## PdPtNi<sub>2</sub>GeTi [P4mm]
MACE-MPA-0 (machine-learned potential) results
energy of mixing from Pd2Ni2GeTi and Pt2Ni2GeTi in the P4mm structure: 34.01 meV/atom